Calculated properties

1. FeRh3AlGa (space group I4/mmm): DFT-r2SCAN net magnetization 0.73 μB per atom
2. NaRhSSe (space group R3m, #160), (0001) surface plane: r²SCAN+rVV10 (remark: may be polar) specific surface energy 0.74 J/m^2
3. K2CePd3S6 (space group Fmmm): r²SCAN+rVV10 electron effective mass along [100] 7.1 m₀, me* along c 7.1 m₀
4. AlBiCdTe (space group Pmn2_1, #31): r²SCAN+rVV10 shear modulus G 19 GPa, Young modulus 50 GPa
5. P42/mnm TaO2(100) on I4/mcm Ta2B(001), fit 3: r²SCAN+rVV10 work per unit area to separate the interface into two free surfaces 2.77 J/m^2, shortest nearest-neighbor distance across the interface 2.02 Å, work function difference (film minus the substrate) -1.12 eV
6. zinc oxysulfate (space group P2_1/m, #11), free carriers (electrons): r²SCAN + spin-orbit coupling Seebeck coefficient at 600 K and a carrier concentration of 1e+18 cm⁻³ -483 uV/K, Seebeck coefficient at 600 K and a carrier concentration of 1e+19 cm⁻³ -288 uV/K, Seebeck coefficient at 600 K and a carrier concentration of 1e+20 cm⁻³ -116 uV/K
7. BaBiTl (space group P3m1, #156), temperature: 300, bands: hse06, carriers: holes, doping: 19: AMSET without the carriers' screening of phonons (r²SCAN's bands fitted to HSE06's, with spin-orbit coupling) μh (AMSET, 300 K) 849 cm²/Vs, hole drift mobility along the second-best axis at T = 300 K from AMSET 1115 cm²/Vs, fraction of hole scattering due to polar phonons in the pure crystal at 300 K 81 %, polar optical phonon scattering rate of holes in the pure crystal at 300 K 14.7 per ps, hole mobility at p = 10¹⁹ cm⁻³ and 300 K (AMSET) 585 cm²/Vs, electrical conductivity σ computed with AMSET for 10¹⁹ cm⁻³ hole doping at 300 K 939 S/cm
8. Cs2NaVI6 (space group P-3m1), +4.5% shear strain between [1-100] and [0001]: DFT-HSE06 net magnetization 0.20 μB per atom
9. wurtzite-stannite Cu2ZnGeS4 (space group Pmn21), Zn on Ge's site, in the growth that favours it most: r²SCAN with HSE06 band edges formation energy in the 0 charge state with the Fermi level at the valence band maximum 2.50 eV, formation energy in the -1 charge state with the Fermi level at the valence band maximum 2.62 eV, formation energy in the -2 charge state with the Fermi level at the valence band maximum 3.09 eV
10. Fe5In (space group Cmmm, #65): HISS (remark: doubtful: the run may have ended in a false, metastable or unconverged electronic or spin state) net magnetization 2.52 μB per atom
11. Na2UO2Se2 (space group C2/m): r²SCAN + spin-orbit coupling spin splitting ΔEVB 0.00 meV, VB spin-splitting coefficient α 0.00 eV Å, conduction-electron spin splitting 0.00 meV, CB spin-splitting coefficient α 0.00 eV Å
12. Al0.1875Ga0.8125As0.875P0.125/GaAs0.5625P0.4375 heterostructure (substrate: GaAs(110)): HSE06 + spin-orbit coupling ΔEc (second layer relative to the first layer) -0.020 eV, ΔEv (first layer relative to the second layer) -0.004 eV, calculated band gap Eg of the first layer 1.615 eV, calculated band gap Eg of the second layer 1.591 eV
13. Ga2LaY (space group Fm-3m, #225): DFT-r2SCAN lightness (L*) 84, colour parameter a* 0.00, CIELAB b* (+ yellow, − blue) 1, C* value in CIELAB color space 1
14. Ba2Ru7O18 (space group P-1): DFT-r2SCAN square root of the per-axis mean-square displacement (MSD) of Ba at 0 K 0.038 Å, square root of the per-axis mean-square displacement (MSD) of Ru at 0 K 0.030 Å, square root of the per-axis mean-square displacement (MSD) of O at 0 K 0.054 Å
15. FeGeLi2O4 (space group Pmn2_1, #31): r²SCAN+U net magnetization 0.00 μB per atom
16. CuGeO3 (space group P21/c): DFT-r2SCAN root mean square displacement (RMSD) of O along the crystallographic a axis at 298 K 0.074 Å, root mean square displacement (RMSD) of O along the crystallographic b axis at 298 K 0.079 Å, u_rms of O along c at 298 K 0.074 Å
17. CoSi2 on AlSb(110): r²SCAN with HSE06 band edges (remark: this method failed a lab check: a barrier's change between two contacts on one III–V crystal; this method failed a lab check: a barrier's change between two nitrides or other such compounds on Si or Ge) Schottky barrier height for electrons 0.988 eV, Schottky barrier height for holes 0.583 eV
18. ordered TaMnIrGa0.5Al0.5 (space group P-4m2, #115): DFT-r2SCAN dE_g/dP -7.7 meV/GPa, calculated derivative of the band gap with respect to ln V 1.96 eV, calculated volume deformation potential of the minimum direct band gap 1.76 eV, bulk modulus B 254 GPa
19. Fe3InSn2 (space group P6/mmm, #191): DFT-PBEsol (remark: not the ground state) ρ 8.383 g/cm^3, mean nearest-neighbour distance 2.626 Å, cell parameter a 5.235 Å, unit cell dimension c 4.337 Å, average of the 6 shortest interatomic distances from the In site 2.618 Å
20. MgPt2In (space group P4/mmm): DFT-r2SCAN lightness (L*) 77, colour parameter a* 4, CIELAB b* (+ yellow, − blue) -1, C* value in CIELAB color space 5
21. cubic yttrium oxide (space group Ia-3, #206), Si_{Y}-F_{O} associate: DFT-HSE06 M_tot (q = +3) 1 Bohr magnetons, M_tot (q = +2) 0 Bohr magnetons, M_tot (q = 0) 0 Bohr magnetons, M_tot (q = -1) 1 Bohr magnetons, M_tot (q = -2) 0 Bohr magnetons
22. MnRhSe2 (space group Pmm2), at 300 K: r²SCAN+rVV10 heat-carrier mean free path (median) 24 nm, v_median of heat-carrying phonons 1.8 km s⁻¹, median phonon scattering time for heat-carrying modes 14 ps
23. CrMgMn5O24P6 (space group P1, #1): r²SCAN+U average Bader volume per Mg atom 5.1 Å^3, average Bader volume per Mn atom 9.6 Å^3, average Bader volume per Cr atom 7.6 Å^3, average Bader volume per P atom 2.8 Å^3, average Bader volume per O atom 15.2 Å^3
24. PScSe4 (space group C2/m, #12): r²SCAN+rVV10 shifted to the HSE06 gap calculated absorption threshold measured from the band-gap energy 0.46 eV, optical absorption edge at 10 μm⁻¹ (direct transitions only) 2.28 eV, α_dir(589 nm) 4.0 per μm, ideal solar cell efficiency η (thickness L = 0.5 μm, direct absorption) 19.9 %